First-principles data

With r2SCAN, we obtain for NiPt3Ga (space group Cmcm) an energy above the convex hull of 5 meV/atom, a cohesive energy Ec of 5.31 eV atom⁻¹, a N(EF) of 0.57 per eV per atom, a bare Sommerfeld coefficient of 6.70 mJ/(mol K²), a density ρ of 16.83 g/cm3 and a ΔHf (incl. SOC) of -0.376 eV atom⁻¹. Calculations on ScMg2 (space group P6/mmm) with r2SCAN yield an energy above the convex hull of 26 meV/atom, a cohesive energy Ec of 2.49 eV atom⁻¹, a N(EF) of 0.86 per eV per atom, a bare Sommerfeld coefficient of 6.06 mJ/(mol K²) and a density ρ of 2.21 g/cm3. Calculations on a film, in (11-20) orientation, of RuCu intermetallic (≈8 Å thick, Ru → Ir substitution at the outermost Ru sites) with PBEsol+DMFT (remark: doubtful: differences from other cells or methods may come from unequal k-meshes, smearings or other settings) yield a Sommerfeld coefficient γ of 7.642 mJ/(mol K²). Calculations on Cs₂KFe(CN)₆ (space group P2₁/c) with r2SCAN yield an entropy of lattice vibrations at 50 K of 86 J/(mol K), an entropy of lattice vibrations at 100 K of 189 J/(mol K), an entropy of lattice vibrations at 200 K of 341 J/(mol K), an entropy of lattice vibrations at 298 K of 453 J/(mol K), an entropy of lattice vibrations at 600 K of 680 J/(mol K) and an entropy of lattice vibrations at 1000 K of 861 J/(mol K). With r2SCAN, we obtain for bulk Pt₂Sn₃ a volume change on formation from the elements of -4.70 %, an energy of formation ΔEf of -283.5 kJ/mol, a signed distance to the convex hull of competing phases (negative if stable) of -3.10 kJ/mol, an elastic modulus (E) of 96.5 GPa, a bulk modulus of 119 GPa and a shear modulus (μ) of 35 GPa. With PBEsol+DMFT, we obtain for Pt₅NiAs (platinum nickel arsenide) (space group P4/mmm) a Sommerfeld coefficient γ of 25.221 mJ/(mol K²). With r2SCAN, we obtain for bulk FeSn₂ a volume change on formation from the elements of -13.2 %, an energy of formation ΔEf of 17.88 kJ/mol and a signed distance to the convex hull of competing phases (negative if stable) of 18.0 kJ/mol. Calculations on BaRuGe (barium ruthenium germanide) (space group P4/nmm) with r2SCAN+rVV10 yield an energy above the convex hull of 12 meV/atom, a cohesive energy Ec of 4.83 eV atom⁻¹, a N(EF) of 0.41 per eV per atom, a bare Sommerfeld coefficient of 2.91 mJ/(mol K²) and a density ρ of 6.82 g/cm3. Calculations on AgZn with r2SCAN yield a volume change on formation from the elements of -2.30 %, an energy of formation ΔEf of -5.98 kJ/mol, a signed distance to the convex hull of competing phases (negative if stable) of -0.40 kJ/mol, an elastic modulus (E) of 63.0 GPa, a bulk modulus of 108 GPa and a shear modulus (μ) of 22 GPa. With r2SCAN, harmonic, at constant volume, we obtain for HfB₁₂ (hafnium boride) (space group Fm-3m) (element: Hf) a harmonic heat capacity CV at 298 K (r2SCAN) of 164 J/(mol K). With r2SCAN, we obtain for bulk PdZn a volume change on formation from the elements of -5.14 %, an energy of formation ΔEf of -116.2 kJ/mol and a signed distance to the convex hull of competing phases (negative if stable) of -46 kJ/mol. Calculations on Pt₃Zn₂Ga intermetallic (space group P-3m1) with r2SCAN yield an energy above the convex hull of 86 meV/atom, a cohesive energy Ec of 4.38 eV atom⁻¹, a N(EF) of 0.42 per eV per atom, a bare Sommerfeld coefficient of 5.88 mJ/(mol K²), a density ρ of 15.15 g/cm3 and a ΔHf (incl. SOC) of -0.534 eV atom⁻¹. With PET-OMat, harmonic, at constant volume, on a structure that the potential relaxed and DFT didn't, we obtain for CoHf₂O₅ (cobalt hafnium oxide) (space group Cmc2₁) a harmonic phonon heat capacity at 298 K calculated with a machine-learned potential of 155.2 J/(mol K). With r2SCAN, we obtain for Ti₅Fe₄Zn intermetallic (space group P4/mmm) an energy above the convex hull of 17 meV/atom, a cohesive energy Ec of 4.57 eV atom⁻¹, a N(EF) of 0.35 per eV per atom, a bare Sommerfeld coefficient of 8.2 mJ/(mol K²) and a density ρ of 6.56 g/cm3. Calculations on BaMg₆Ge₂ (barium magnesium germanide) (space group P4/mmm) with r2SCAN yield an energy above the convex hull of 42 meV/atom, a cohesive energy Ec of 2.52 eV atom⁻¹, a N(EF) of 0.25 per eV per atom, a bare Sommerfeld coefficient of 5.40 mJ/(mol K²) and a density ρ of 3.30 g/cm3. With r2SCAN, we obtain for BaRh₃P₂ (barium rhodium phosphide) (space group C2/m) an energy above the convex hull of 58 meV/atom, a cohesive energy Ec of 5.12 eV atom⁻¹, a N(EF) of 0.49 per eV per atom, a bare Sommerfeld coefficient of 6.90 mJ/(mol K²) and a density ρ of 7.53 g/cm3. Calculations on Rh₂TaIn intermetallic (space group P4/mmm) with r2SCAN yield an energy above the convex hull of 1 meV/atom, a cohesive energy Ec of 5.85 eV atom⁻¹, a N(EF) of 0.56 per eV per atom, a bare Sommerfeld coefficient of 5.32 mJ/(mol K²), a density ρ of 12.94 g/cm3 and a ΔHf (incl. SOC) of -0.539 eV atom⁻¹. With a learned potential, harmonic, at constant volume, without any electrons' part, on a structure that the potential relaxed and DFT didn't, we obtain for ErMgAg intermetallic (space group P-62m) a harmonic phonon heat capacity at 298 K calculated with a machine-learned potential of 72.0 J/(mol K). With PBEsol+DMFT, we obtain for CuNb₂Sb₃ (copper niobium antimonide) (space group P-4m2) a Sommerfeld coefficient γ of 9.750 mJ/(mol K²). With r2SCAN, we obtain for PtAuIn₄ intermetallic (space group P4/mmm) an energy above the convex hull of 1 meV/atom, a cohesive energy Ec of 3.58 eV atom⁻¹, a N(EF) of 0.33 per eV per atom, a bare Sommerfeld coefficient of 4.74 mJ/(mol K²), a density ρ of 10.39 g/cm3 and a ΔHf (incl. SOC) of -0.467 eV atom⁻¹. With r2SCAN, we obtain for Ni₃PtO (nickel platinum oxide) (space group Pm-3m) an energy above the convex hull of 264 meV/atom, a cohesive energy Ec of 4.76 eV atom⁻¹, a N(EF) of 0.61 per eV per atom, a bare Sommerfeld coefficient of 7.15 mJ/(mol K²), a density ρ of 11.41 g/cm3 and a ΔHf (incl. SOC) of -0.253 eV atom⁻¹. With PBEsol+DMFT, we obtain for the (100) surface of Ni₃Cu intermetallic (space group Imm2) (film thickness 3.7 Å) a Sommerfeld coefficient γ of 159.36 mJ/(mol K²). With r2SCAN, we obtain for Ni5Ge3 (space group C2/c) an energy above the convex hull of 0.0 meV/atom, a cohesive energy Ec of 4.63 eV atom⁻¹, a N(EF) of 0.56 per eV per atom, a bare Sommerfeld coefficient of 10.64 mJ/(mol K²) and a density ρ of 8.77 g/cm3. Calculations on Mg2Ir2Ge (space group C2/c) with r2SCAN yield an energy above the convex hull of 5 meV/atom, a cohesive energy Ec of 4.78 eV atom⁻¹, a N(EF) of 0.15 per eV per atom, a bare Sommerfeld coefficient of 1.80 mJ/(mol K²), a density ρ of 9.53 g/cm3 and a ΔHf (incl. SOC) of -0.458 eV atom⁻¹. With r2SCAN, we obtain for InPO₄ (space group Pnma) an entropy of lattice vibrations at 50 K of 7.2 J/(mol K), an entropy of lattice vibrations at 100 K of 27.0 J/(mol K), an entropy of lattice vibrations at 200 K of 67.8 J/(mol K), an entropy of lattice vibrations at 298 K of 103.2 J/(mol K), an entropy of lattice vibrations at 600 K of 184.2 J/(mol K) and an entropy of lattice vibrations at 1000 K of 253.8 J/(mol K). Calculations on Y₂PtCu intermetallic (space group Pmn2₁) with r2SCAN yield an energy above the convex hull of 0.0 meV/atom, a cohesive energy Ec of 5.29 eV atom⁻¹, a N(EF) of 0.65 per eV per atom, a bare Sommerfeld coefficient of 6.12 mJ/(mol K²), a density ρ of 8.30 g/cm3 and a ΔHf (incl. SOC) of -0.829 eV atom⁻¹. Calculations on V₅Mn₆Si (vanadium manganese silicide) (space group Cmmm) with PBEsol+DMFT yield a Sommerfeld coefficient γ of 40.85 mJ/(mol K²). Calculations on ZnInRhO₄ (zinc indium rhodium oxide) (space group Imma) with r2SCAN yield an entropy of lattice vibrations at 50 K of 7.7 J/(mol K), an entropy of lattice vibrations at 100 K of 31.5 J/(mol K), an entropy of lattice vibrations at 200 K of 85.4 J/(mol K), an entropy of lattice vibrations at 298 K of 133.0 J/(mol K), an entropy of lattice vibrations at 600 K of 238.7 J/(mol K) and an entropy of lattice vibrations at 1000 K of 324.1 J/(mol K). With r2SCAN, we obtain for Nb₃V₃N (niobium vanadium nitride) (space group Fd-3m) an energy above the convex hull of 0.0 meV/atom, a cohesive energy Ec of 5.95 eV atom⁻¹, a N(EF) of 0.84 per eV per atom, a bare Sommerfeld coefficient of 13.86 mJ/(mol K²) and a density ρ of 7.51 g/cm3. Calculations on Ti₃IrTe₈ (titanium iridium telluride) (space group R-3m) with r2SCAN+rVV10 yield an energy above the convex hull of 62 meV/atom, a cohesive energy Ec of 4.18 eV atom⁻¹, a N(EF) of 0.37 per eV per atom, a bare Sommerfeld coefficient of 10.3 mJ/(mol K²), a density ρ of 6.82 g/cm3 and a ΔHf (incl. SOC) of -0.640 eV atom⁻¹. Calculations on Rb2TaPd3S6 (space group Fmmm) with r2SCAN yield an energy above the convex hull of 7 meV/atom, a cohesive energy Ec of 4.27 eV atom⁻¹, a N(EF) of 0.44 per eV per atom, a bare Sommerfeld coefficient of 12.5 mJ/(mol K²), a density ρ of 4.93 g/cm3 and a ΔHf (incl. SOC) of -0.978 eV atom⁻¹. Calculations on ErPdSb (space group F-43m) with r2SCAN yield an entropy of lattice vibrations at 50 K of 14.7 J/(mol K), an entropy of lattice vibrations at 100 K of 46.5 J/(mol K), an entropy of lattice vibrations at 200 K of 91.5 J/(mol K), an entropy of lattice vibrations at 298 K of 120.0 J/(mol K), an entropy of lattice vibrations at 600 K of 171.3 J/(mol K) and an entropy of lattice vibrations at 1000 K of 209.4 J/(mol K).